SrPbCdO2ICl [Cm] by PBEsol → lowest optical-branch frequency at the BZ center (negative for an imaginary mode) 51.48 cm^-1, mean electronic dielectric constant ε∞ 4.833, n_avg (long-wavelength limit, mean over directions) 2.199